Calculated properties

formula  symmetry  case  method  result
AuPd2Mo  P4/mmm, #123  -  r2SCAN meta-GGA  width of hyperbolic range 0.00 eV; mean interband ε2 from 800 to 2500 nm 42
PdCoTi2  P4/mmm, #123  -  r2SCAN meta-GGA  colour CIELAB (L*) 71; colour CIELAB (a*) -1; colour CIELAB (b*) -7; colour CIELAB (C*) 7
Au3Mn  I4/mmm, #139  -  r2SCAN meta-GGA  density of states within about 0.2 eV of the Fermi level 0.350 states/eV per atom; mean Fermi velocity 9.050 10⁵ m/s; spin polarisation near the Fermi level -21.63 %; shear modulus (Hill average) 29.24 GPa; Young's modulus (Hill average) 81.96 GPa; elastic constant C11 159.4 GPa
WSn2O5  P21/c, #14  -  r2SCAN+rVV10  elastic constant (C11) 113 GPa; elastic constant (C12) 13.1 GPa; elastic constant (C13) 20.0 GPa; elastic constant (C22) 44.1 GPa; elastic constant (C23) 16.4 GPa; elastic constant (C33) 76.8 GPa
Al5O9B  Cmc21, #36  -  r2SCAN, of the electrons alone, at long wavelengths  birefringence 0.024; refractive index 1.606
BaGeTeO6  P-6c2, #188  N_O defect  r2SCAN with HSE06 band edges  emission width at 300 K (hole capture at charge -1) 0.68 eV
Ti2TaMoGeSi  Pm  -  r2SCAN meta-GGA  shortest distance from Ta to its first shell of neighbours 2.612 Å; longest distance from Ta to its first shell of neighbours 2.699 Å
Gd7CoI12  P1  -  r2SCAN+rVV10  elastic constant (C44) 15.5 GPa; elastic constant (C55) 13.3 GPa; elastic constant (C66) 13.1 GPa; elastic constant (C14) 1.3 GPa; elastic constant (C15) 0.0 GPa; elastic constant (C16) -1.5 GPa
pyrope garnet Al2Mg3Si3O12  -  small hole polaron  r2SCAN meta-GGA  trapping energy 1.09 eV; level above valence band 3.19 eV; distortion energy 2.10 eV
Y3Sb2As  P-3m1  -  r2SCAN+rVV10  elastic constant (C11) 126 GPa; elastic constant (C12) 35.5 GPa; elastic constant (C13) 50.4 GPa; elastic constant (C33) 116 GPa; elastic constant (C44) 61.6 GPa; elastic constant (C14) 19.5 GPa
NiCo2W  -  (100)-oriented film, ~9 Å thick ({110} of the parent tetragonal lattice)  DFT (PBEsol)  work function 4.91 eV
NpPbK2Cl8  P2/m, #10  -  r2SCAN+rVV10  formation energy -2.03 eV/atom